compound  symmetry  theory  average interband contribution to Im(ε) in the 800–2500 nm range
intermetallic Pd₂Pt₄Au  C2/m  r²SCAN  72
Cr₂CAs  P6₃/mmc  r²SCAN  28
intermetallic TaNb₁₄Zn  P4/mmm  r²SCAN  57
Sc2PtCu2AuAl2  P-4m2  r²SCAN  26
zirconium manganese germanide ZrMn₆Ge₆  P6/mmm  r²SCAN  37
intermetallic MgHfPt₆  P4/mmm  r²SCAN  29
La3Pt2Si3  Cmcm  r²SCAN  29
hafnium zirconium carbide HfZrC  P3m1  r²SCAN  23